Calculated properties

| crystal | symmetry | functional | conventional cell volume [Å³] | number of formula units Z |
|---|---|---|---|---|
| Ag3TeS3 | P21/m | MS-B86bl | 334.5 | 2 |